crystal & symmetry & method & remark & formation energy from the elements [eV/atom] \\
\hline
rhombohedral Y$_{2}$Ga$_{2}$Al$_{3}$As$_{7}$ & No. 160 & SCAN+rVV10 & doubtful: it includes the strain energy of another functional's geometry & -0.60 \\
orthorhombic KHg$_{2}$AlSe$_{4}$ & No. 23 & r2SCAN+rVV10 & - & -0.77 \\
tetragonal Ca$_{4}$ZnGa & No. 123 & DFT (r2SCAN) & - & -0.27 \\
monoclinic RbAgCoBr$_{5}$ & No. 15 & r2SCAN+U+rVV10 & - & -0.85 \\
RaSr4Se5 & C2/m & r2SCAN+rVV10 & - & -2.34 \\
hexagonal Cs$_{4}$RbKBi$_{2}$ & No. 187 & r2SCAN+rVV10 & - & -0.52 \\
YBi2O4Te & P4/mmm & DFT (r2SCAN) & - & -1.93 \\
hexagonal BAs & No. 186 & r2SCAN+rVV10 & - & -0.11 \\
tetragonal ordered Be$_{3}$As$_{0.5}$P$_{1.5}$ & No. 109 & DFT (r2SCAN) & - & -0.29 \\
cubic Ba$_{2}$InTaO$_{6}$ & No. 225 & rev-vdW-DF2 & doubtful: it includes the strain energy of another functional's geometry & -2.93 \\
BaCaGaF7 & P2/c & DFT (r2SCAN) & - & -3.75 \\
Cs4CaSn3Cl12 & Im-3m & r2SCAN+rVV10 & - & -1.94 \\
orthorhombic Ca$_{3}$SbP & No. 62 & r2SCAN+rVV10 & - & -1.29 \\
cubic Na$_{3}$AsS$_{4}$ & No. 217 & r2SCAN+D3(BJ)-ATM & - & -1.00 \\
orthorhombic InTa$_{2}$S$_{4}$ & No. 25 & DFT (r2SCAN) & - & -1.09 \\
Na8ZnMn2O3F8 & Cm & r2SCAN+U & - & -2.62 \\
tetragonal Hf$_{4}$Pt$_{4}$TlInSb$_{2}$ & No. 82 & DFT (r2SCAN) & - & -0.98 \\
TiAuGa2 & P4/mmm & RPA@r2SCAN & - & -0.42 \\
cubic ReMn$_{2}$Ga & No. 225 & r2SCAN+rVV10 & doubtful: the cells may be in different spin or electronic states, so their differences needn't come from the stated change & 0.08 \\
orthorhombic Ca$_{6}$PdZn$_{2}$ & No. 71 & DFT (r2SCAN) & - & -0.22 \\
TiCo3 & I4/mmm & DFT (r2SCAN) & - & -0.13 \\
VFeRuZn & F-43m & DFT (r2SCAN) & - & -0.11 \\
orthorhombic WMoRuPt & No. 47 & hybrid DFT (HSE06) & doubtful: it includes the strain energy of another functional's geometry & -0.21 \\
Br6 Li2 Rb1 Y1 & R3, rhombohedral & r2SCAN+rVV10 & - & -1.93 \\